First-principles data

ZrCuSiAs-type LaZnAsO (P4/nmm) / G₀W₀@r2SCAN (with r2SCAN's spin-orbit coupling added) / theoretical least direct gap by G0W0 with spin-orbit coupling: 1.52 eV / theoretical excess of the least direct gap over the band gap by G0W0 with spin-orbit coupling: 0.00 eV
K2TeSe3 (P21/c) / G₀W₀@r2SCAN (with r2SCAN's spin-orbit coupling added) / theoretical least direct gap by G0W0 with spin-orbit coupling: 3.37 eV / theoretical excess of the least direct gap over the band gap by G0W0 with spin-orbit coupling: 0.07 eV
ZnHfN2 (P3m1) / G₀W₀@r2SCAN (with r2SCAN's spin-orbit coupling added) / theoretical least direct gap by G0W0 with spin-orbit coupling: 3.68 eV / theoretical excess of the least direct gap over the band gap by G0W0 with spin-orbit coupling: 0.33 eV